RbLiRuF6 (P312) was studied in r²SCAN, where its m_h* (ab plane) equals 42 mₑ.

IrAlYO6 (P-31c) (at 600 K) was studied in r²SCAN, where its phonon frequency below which 50% of the heat is carried for a grain size of 100 nm equals 85 cm⁻¹ and its phonon frequency below which 90% of the heat is carried for a grain size of 100 nm equals 209 cm⁻¹.

RuCu2Ba2O6 (C2/m) was studied in r²SCAN, where its calculated band-gap energy equals 0.00 eV.

Within r²SCAN, a neutral Ge vacancy in ordered Sn0.25Ge0.5Si0.25 (I-42d) (Ge-rich) is found to have an unrelaxed E_form of 3.51 eV and a total magnetic moment change ΔM of 0.0 μB.